Zn5MgO6 (P63cm, hexagonal) by HSE06 hybrid DFT → cell volume (24 atoms) 285.8 Å³
K3TaNbSbO9 (Amm2) by MACE-MPA-0 (machine-learned potential) → unit cell volume 394.0 Å³, number of atoms in the cell 30